DFT results

Formula  Symmetry  Method  Result
Ba8MgAg2  No. 8  DFT (r2SCAN)  cell volume V 1077 Å³; number of formula units Z 2
RbO2Cl  No. 63  r²SCAN+D4  cell volume V (Z = 4) 314.3 Å³
TaSeS2  No. 62  DFT (r2SCAN)  cell volume V (16 atoms) 362.2 Å³
Cu2TiO5  Cmcm  r²SCAN+U  cell volume V (Z = 4) 347.5 Å³
NbSeBr3  No. 15  r²SCAN+rVV10  cell volume V 1144 Å³; number of atoms in the cell 40; volume per atom 28.61 Å³
Y2AlC  No. 166  PET-OMat-S (machine-learned potential)  cell volume V (hexagonal axes) 262.3 Å³; number of formula units Z 3
cubic barium yttrium tantalate  -  LAK  cell volume V (Z = 4) 620.7 Å³
perovskite calcium stannate  -  BEEF-vdW  cell volume V 258.4 Å³; number of formula units Z 4
CsVBr6  No. 12  N12  cell volume V 609.6 Å³; number of formula units Z 2; volume per atom 38.10 Å³
iron tetraboride  No. 58  SOGGA  cell volume V (Z = 2) 69.92 Å³
Pb7SnTe8  No. 225  r²SCAN+rVV10  cell volume V 2168 Å³; number of formula units Z 4
VCrNi12In2  No. 139  DFT-PBEsol  cell volume V (32 atoms) 369.2 Å³